Simulation summary

| Crystal | Symmetry | Method | Remark | Magnetic moment [μB per formula unit] |
|---|---|---|---|---|
| Rh<sub>4</sub>GeAs<sub>3</sub> | Pm | r2SCAN | - | 0.00 |
| Cd<sub>3</sub>Te<sub>2</sub>S | Imm2 | r2SCAN+rVV10 | - | 0.00 |
| Sn<sub>2</sub>Ho<sub>2</sub>O<sub>7</sub> | Fd-3m | r2SCAN | 4f moments left out | 0.00 |
| CoCrCl<sub>6</sub> | R3 | rev-vdW-DF2 | - | 3.00 |
| CsCl<sub>5</sub> | I4/mmm | r2SCAN+rVV10 | - | 0.00 |
| MgPtZn2 | I4/mmm | PBEsol | - | 0.00 |
| LuGdO<sub>3</sub> | R3c | r2SCAN | - | 0.00 |
| RbCsF<sub>2</sub> | Fd-3m | PBE | - | 0.00 |
| AgP2O6 | Pmc21 | r2SCAN | - | 0.00 |
| Sn<sub>2</sub>PdSrO<sub>6</sub> | Cmmm | r2SCAN+rVV10 | - | 0.00 |
| GaAlFe<sub>2</sub>Mn<sub>4</sub> | Pmmm | r2SCAN | another spin order may be lower | 14.14 |
| MnZr7O16 | P1 | r2SCAN | the magnetic order is undecided | 3.00 |
| Pt<sub>6</sub>FeMn | P4/mmm | PBE | - | 8.83 |
| KMnW2O8 | P-1, no. 2 | r2SCAN | - | 0.00 |
| InScMnF<sub>6</sub> | P312 | r2SCAN+U | - | 5.00 |
| normal spinel Fe<sub>2</sub>ZnO<sub>4</sub> | - | PBEsol | - | 2.00 |
| CoCeSi<sub>2</sub> | Cmcm | r2SCAN | the magnetic order is undecided | 0.00 |
| PtPd<sub>4</sub>CoTiSc | P4/mmm | r2SCAN | - | 1.45 |
| MoLi<sub>2</sub>F<sub>5</sub> | I4/m | r2SCAN+U | - | 0.00 |
| GaTiSb | P4/nmm | r2SCAN | the magnetic order is undecided | 0.00 |
| HfMn6Ga6 | Amm2 | r2SCAN | - | 0.00 |
| Eu<sub>2</sub>BaSiO<sub>5</sub> | I4/mcm | PBE | - | 14.00 |
| GaScS<sub>3</sub> | C2/c | r2SCAN | - | 0.00 |
| CsMn2O4 | I-4 | r2SCAN+U | - | 7.0 |